Calculated properties

[r2SCAN meta-GGA] SrPtZn11 (C2/m): intensity reflection coefficient at 450 nm = 65 %, intensity reflection coefficient at 550 nm = 67 %, intensity reflection coefficient at 633 nm = 70 %, intensity reflection coefficient at 650 nm = 70 %